First-principles data

| Crystal | Symmetry | System | Functional | Remark | E_surf [J/m^2] | experiment |
|---|---|---|---|---|---|---|
| B2AsP | I-42d | (211) surface | r2SCAN+rVV10 | may be polar | 2.08 | - |
| rhombohedral W2Cr2ScO3F9 | R32, #155 | (01-18) face | r2SCAN+U | - | 1.02 | - |
| monoclinic BONH2 | P2_1/m, #11 | (012) face | r2SCAN+rVV10 | - | 0.06 | - |
| rhombohedral B6As | R-3m, #166 | (0001) face | DFT-r2SCAN | may be polar | 2.89 | - |
| Ra4Ta4O11 | P4/mmm | (113) surface | DFT-r2SCAN | perhaps lowered by a distortion | 1.19 | - |
| monoclinic Lu2Ge2O7 | C2/m, #12 | (132) face | DFT-r2SCAN | - | 1.24 | - |
| pyrochlore Ti2Y2O7 | Fd-3m, #227 | (100) face | DFT-r2SCAN | - | 1.76 | - |
| LaBi3S6 | P21/m | (100) surface | r2SCAN+rVV10 | - | 0.48 | - |
| tulameenite (CuPt2Fe) | - | (001) face | DFT-r2SCAN | - | 1.83 | - |
| SnGe3 | R-3 | (10-10) surface, 9.0 Å film | HISS | doubtful: it includes the strain energy of another functional's geometry | 0.68 | - |
| tetragonal ZnCo4Mo3Ge4 | I-42m, #121 | (103) face, NM calculation | r2SCAN+rVV10 | - | 2.71 | - |
| Ba6Si2O | P21/c | (10-1) surface, ending in Ba over Ba and Ba | DFT-r2SCAN | - | 0.40 | - |
| orthorhombic Pt4MoNb | Pmmm, #47 | (110) face, 9.1 Å thick layer | WC | doubtful: it includes the strain energy of another functional's geometry | 2.41 | - |
| orthorhombic Pt2Ta | Immm, #71 | (001) face, 12.7 Å thick layer | DFT-HSE06 | doubtful: it includes the strain energy of another functional's geometry | 2.52 | - |
| MgO | - | (210) face, terminated by MgO over MgO | DFT-r2SCAN | - | 1.84 | MgO (Fm-3m): mean surface energy 1.04 J/m² (powder, smoke particles, heat of solution) |
| CaNi2SiP | P4/nmm | (112) surface, no spin | DFT-r2SCAN | - | 1.30 | - |
| rock-salt CeO | - | (001) face, 9.8 Å thick layer | DFT-PBEsol | - | 1.26 | - |
| tetragonal Fe3LaBa2O9 | P4/mmm, #123 | (001) face | DFT-r2SCAN | - | 1.03 | - |
| orthorhombic Li5BO4 | Pbca, #61 | (011) face | DFT-r2SCAN | - | 0.87 | - |
| tetragonal BeCo2 | I4/mmm, #139 | (103) face | DFT-r2SCAN | - | 2.59 | - |
| Zr6N5 | C2/m | (10-1) surface | DFT-r2SCAN | - | 1.60 | - |
| Ti2VAl | Cmcm | (021) surface | DFT-r2SCAN | - | 2.11 | - |
| rhombohedral Zn2SiO4 | R-3, #148 | (21-31) face, terminated by Zn over Zn and 3 O | DFT-r2SCAN | - | 1.09 | - |
| rhombohedral Mo3S3Br | R-3, #148 | (10-11) face | DFT-r2SCAN | - | 0.34 | - |